We ran BEEF-vdW on YbInGa (P6_3mc, #186) and found that its net magnetic moment μ is 0.00 Bohr magnetons per atom.

We ran r²SCAN+U on Ba2FeWO6 (P-6m2, #187) and found that its net magnetic moment μ is 0.00 Bohr magnetons per atom.

When LuNi3Si2 (P6/mmm) is calculated with DFT-PBE, the net magnetic moment μ is 0.00 Bohr magnetons per atom.

When Pt3In8 (Cmmm, #65) is calculated with DFT-PBE, the net magnetic moment μ is 0.00 Bohr magnetons per atom.